Simulation summary

With r2SCAN with HSE06 band edges, we obtain for a magnesium antisite on the gallium site in inverse spinel magnesium gallate (Imma) (4a position (0, 0, 0), optimal growth conditions for forming this defect) (remark: further charges may be stable) an E_form at the VBM (q = 0) of 1.39 eV and an E_form at the VBM (q = -1) of 2.78 eV.
With MVS, we obtain for the (100) surface of HgS (Pmn21) (15.3 Å film) a surface EA of 4.4 eV.